Simulation summary

| formula | space group | functional | result |
|---|---|---|---|
| Zr$_{6}$AlCrO$_{2}$ | Amm2 | DFT-r2SCAN | cell volume (20 atoms) 337.4 Å³ |
| SmOsAl$_{4}$Ge$_{2}$ | R$\bar{3}$m | DFT-r2SCAN | cell volume (hexagonal axes, Z = 3) 468.2 Å³ |